DFT results

LaFeO2(O2) (P-1) by HSE06 → calculated direct gap Eg^dir 3.65 eV
1:2 ordered perovskite Ba3CaTa2O9 by r2SCAN → calculated direct gap Eg^dir 4.01 eV, calculated Eg^SOC 3.78 eV
Li2BaTe2 (I4/mmm) by HSE06 → calculated direct gap Eg^dir 2.08 eV
Na2DyTmTe4 (P2/m) by r2SCAN+rVV10 (remark: 4f levels left out) → calculated direct gap Eg^dir 1.45 eV, calculated Eg^SOC 1.15 eV, calculated spin-orbit-corrected direct band-gap energy 1.15 eV
CsRbNiH6 (P3m1) by HSE06 → calculated direct gap Eg^dir 4.27 eV, calculated Eg^SOC 4.20 eV
PuSI (Pmmn) by HSE06 → calculated direct gap Eg^dir 1.90 eV
MoZn4In7Sn4Sb15Br (P1) by HSE06 → calculated direct gap Eg^dir 0.56 eV
C6H5OF (P21) by HSE06+D3 → calculated direct gap Eg^dir 4.97 eV, ρ 1.48 g/cm^3, E_compound − E_competing phases 241 meV per atom
Li4MnSiO6 (C2) by HSE06 → calculated direct gap Eg^dir 4.42 eV
CH4Co2O7P2 (C2/c) by HSE06 → calculated direct gap Eg^dir 4.45 eV
ZrTiTe3 (Cmc21) by HSE06 → calculated direct gap Eg^dir 0.37 eV
PbS (P63mc) by HSE06 → calculated direct gap Eg^dir 1.07 eV, calculated Eg^SOC 0.42 eV, calculated spin-orbit-corrected direct band-gap energy 0.58 eV [observed: PbS (phase not stated): band gap = 0.41 eV (bulk value); PbS (rocksalt, Fm-3m): smallest direct gap = 0.41 eV (300 K)]
GdScV2O8 (I-4m2) by HSE06 → calculated direct gap Eg^dir 4.29 eV
Tl3ErI6 (C2) by HSE06 (remark: 4f levels left out) → calculated direct gap Eg^dir 3.46 eV
SrLa2C6 (P21) by HSE06 → calculated direct gap Eg^dir 1.80 eV
SrThNb2O8 (I-4) by HSE06 → calculated direct gap Eg^dir 5.65 eV, calculated Eg^SOC 5.58 eV, calculated spin-orbit-corrected direct band-gap energy 5.64 eV